Q: What does r²SCAN+rVV10 with HSE06 band edges give for ThSiO<sub>4</sub>(110) with a Pd(100) overlayer, lattice match 2 (remark: this method failed a lab check: a barrier's change between two metals on one substrate)?
A: The Schottky barrier height for electrons is 3.14 eV and the Schottky barrier height for holes is 3.66 eV.

Task: estimate the r²SCAN+rVV10 result for La6Sb2PTe3 in C2/m.
Answer: barycentre of the filled part of the Sb 5p band referenced to the Fermi energy -2.35 eV, number of electrons in occupied 3p states per P atom 3.8, barycentre of the filled part of the P 3p band referenced to the Fermi energy -2.69 eV, number of electrons in occupied 5s states per Te atom 1.6, barycentre of the filled part of the Te 5s band referenced to the Fermi energy -11.93 eV and number of electrons in occupied 5p states per Te atom 4.4

Q: What does DFT-r2SCAN give for Ge<sub>6</sub>N<sub>8</sub>Sr in Imm2, #44?
A: The elastic constant C<sub>44</sub> is 56.3 GPa, the elastic constant C<sub>55</sub> is 80.8 GPa and the elastic constant C<sub>66</sub> is 60.3 GPa.

Q: What does r²SCAN with HSE06 band edges give for the amorphous ZrO<sub>2</sub>–VW interface (remark: a learned potential made the glass; doubtful)?
A: The Schottky barrier height for holes is 4.008 eV.

Task: estimate the SCAN result for Ge<sub>2</sub>NbSi<sub>2</sub>W in Cm, #8 (remark: doubtful: it includes the strain energy of another functional's geometry).
Answer: ΔE<sub>f</sub> -0.24 eV atom⁻¹

Task: estimate the r²SCAN with HSE06 band edges result for the Ag vacancy in AgSe<sub>2</sub>Tm in P2<sub>1</sub>2<sub>1</sub>2<sub>1</sub>, #19 (in the growth that favours it most).
Answer: formation energy (charge 0, Fermi level at VBM) 0.61 eV and formation energy (charge -1, Fermi level at VBM) 0.64 eV

Task: estimate the DFT-r2SCAN result for fergusonite LaNbO<sub>4</sub> (+2.4% biaxial strain in the (001) plane).
Answer: ε(0) 16.7
In experiments on unstrained LaNbO4 (C2/c), the static permittivity is 20 (ceramic, microwave frequency).

Task: estimate the r²SCAN+rVV10 result for CdTe<sub>2</sub>Zn in P-4m2, #115.
Answer: cell volume per atom 31.2 Å3/atom

Q: What does r²SCAN+rVV10 give for a-Hf–Al–O (20.1 at.% Hf, 15.8 at.% Al and 64 at.% O) (remark: a learned potential made the glass)?
A: The ρ is 7.32 g/cm3.

Q: What does DFT-r2SCAN give for Be<sub>2</sub>N<sub>2</sub>Sr in I4/mcm, #140 (at 300 K)?
A: The phonon frequency below which 50% of the heat is carried for a grain size of 100 nm is 293 cm^-1 and the phonon frequency below which 90% of the heat is carried for a grain size of 100 nm is 570 cm^-1.

Task: estimate the DFT-r2SCAN result for AgAlPd<sub>2</sub> in P4/mmm, #123.
Answer: reflectivity at 450 nm 51 %, reflectivity at 550 nm 55 %, reflectivity at 633 nm 68 % and reflectivity at 650 nm 70 %

Q: What does r²SCAN + SOC give for C<sub>10</sub>H<sub>16</sub>Cl<sub>2</sub>Si<sub>2</sub> in P2<sub>1</sub>/c, #14?
A: The r2SCAN E<sub>g</sub> w/ SOC is 4.55 eV.

Task: estimate the DFT-r2SCAN result for BaP10 in Cmc21.
Answer: Ba-projected mean phonon frequency 63 cm^-1 and P-projected mean phonon frequency 290 cm^-1

Task: estimate the DFT-HSE06 result for Sr2CaNP in Imma.
Answer: direction-averaged hole mass m<sub>h</sub> (harmonic mean) 0.366 m_0

Q: What does DFT-PBEsol give for Cu<sub>2</sub>Ir<sub>3</sub>La in P6/mmm, #191?
A: The lowest optical phonon frequency at Γ (imaginary shown as negative) is 58.50 cm^-1, the basal-plane resistivity due to electron-phonon scattering at room temperature is 43.60 uOhm cm, the c-axis ρ<sub>e</sub>-ph at room temperature is 36.01 uOhm cm, the electron-phonon coupling constant λ is 0.404 and the electron MFP at room temperature is 4.060 nm.

Task: estimate the DFT-r2SCAN result for CaCu2GaAl in Imm2.
Answer: number of electrons in occupied 3p states per Al atom 2.5 and barycentre of the filled part of the Al 3p band referenced to the Fermi energy -3.12 eV